First-principles data

[r2SCAN meta-GGA] As1 Au2 P2 in C2/m, No. 12: C46 = 2.9 GPa
[r2SCAN+U] Ce1 O5 V2 in Cmcm, No. 63: E_above_hull = 68 meV per atom, density ρ = 5.80 g/cm³
[HSE06 hybrid DFT] CaY2SnO6 in R3, +4.5% biaxial strain in the (10-10) plane: cell parameter along the c axis = 15.62 Å, density ρ = 4.917 g/cm³, average nearest-neighbor distance = 2.151 Å, shortest O–neighbor distance in the first coordination shell = 2.074 Å, largest O–ligand distance in the first coordination shell = 2.655 Å, relative change in the (10-10) interplanar spacing = -3.367 %
[r2SCAN meta-GGA] Au2 La1 Pd2 Zn1 in Cmmm, No. 65: interband contribution to ε2 at 0.5 eV = 72, interband contribution to ε2 at 0.75 eV = 42, interband contribution to ε2 at 1 eV = 23, interband contribution to ε2 at 1.25 eV = 18, interband contribution to ε2 at 1.5 eV = 18, interband contribution to ε2 at 2 eV = 14
[r2SCAN meta-GGA] Ag1 Ge4 Ni3 Y2 in P-4m2, No. 115: Y 4d partial density of states at the Fermi level per eV per Y atom = 0.49, Ni 3d partial density of states at the Fermi level per eV per Ni atom = 0.51, Ag 4d partial density of states at the Fermi level per eV per Ag atom = 0.088, Ge 4s partial density of states at the Fermi level per eV per Ge atom = 0.046, Ge 4p partial density of states at the Fermi level per eV per Ge atom = 0.28
[HSE06 hybrid DFT] Mg4 Na1 Sb3 in P4/mmm, No. 123, at p = 2 GPa: average volume per atom = 27.5 Å^3/atom
[r2SCAN meta-GGA] Ni2 Pt1 Sr1 in R-3m, No. 166: lightness in the CIE L*a*b* color space = 76, redness (a*) = 3, CIELAB b* (+ yellow, − blue) = -2, CIELAB chroma C* = 4
[r2SCAN+U] Fe1 O6 Y3 in Cmc2_1, No. 36, T/K = 600: median free path of the heat carriers = 21 nm, median speed of heat-carrying phonons = 3.3 km/s, median τ of heat-carrying phonons = 4.9 ps
[r2SCAN+rVV10] 57.5HfO2-19.8Y2O3-22.8SiO2 glass (mol%) (remark: a learned potential made the glass): density ρ = 6.719 g/cm³, E = 122.707 GPa, average coordination number of the cations = 5.962, bond length (mean) = 2.119 Å, energy of formation = -3.631 eV atom⁻¹
[r2SCAN meta-GGA] Co5 Mn1 in C2/m, No. 12: worst-axis ρ0λ = 9.28 ×10⁻¹⁶ Ω m², current spin polarization = 60 %
[r2SCAN+rVV10] Ibam SiS2(010) grown on P4/nmm NaMgAs(001): W_sep = 0.190 J m-2, minimum distance across the interface d_min = 2.86 Å, interface dipole barrier = 0.326 eV
[HSE06 + SOC] ordered BeGe0.5Si0.5P2 in I-4, No. 82, conduction electrons: Seebeck coefficient S at T = 300 K and doping concentration 1e+18 cm⁻³ = -361 μV/K, Seebeck coefficient S at T = 300 K and doping concentration 1e+19 cm⁻³ = -177 μV/K, Seebeck coefficient S at T = 300 K and doping concentration 1e+20 cm⁻³ = -61 μV/K, Seebeck coefficient S at T = 300 K and doping concentration 1e+21 cm⁻³ = -39 μV/K
[r2SCAN + SOC] Au1 Ba1 La1 Se1 Te2 in Cmcm, No. 63, conduction electrons (remark: The undoped crystal's own electrons and holes change the coefficient by 10 μV/K or more up to 10¹⁸ per cm³ at 900 K, and the second set's often at heavier doping and lower temperature too. Those values hang on the gap, and on giving electrons and holes the same relaxation time. r2SCAN usually makes a gap too narrow. HSE06 gives these bands a gap of 1.31 eV): (PF/τ)_max (300 K) = 5.7 ×10¹⁰ W/(m K² s), (PF/τ)_max (600 K) = 17 ×10¹⁰ W/(m K² s), (PF/τ)_max (900 K) = 29 ×10¹⁰ W/(m K² s)
[r2SCAN+rVV10] amorphous In92Mg8 oxide (remark: a learned potential made the glass; this method failed its lab check; its conductivities tend to be low): Allen-Feldman thermal conductivity at 300 K = 0.806 W/(m·K), Dth at 300 K = 0.322 mm²/s
[r2SCAN meta-GGA] Co4Pt5 in I4/mmm: calculated band gap with SOC = 0.00 eV
[HSE06 hybrid DFT] Hf1 P1 Ti1 in P-62m, No. 189 (remark: doubtful: it includes the strain energy of another functional's geometry): ΔEf = -1.21 eV atom⁻¹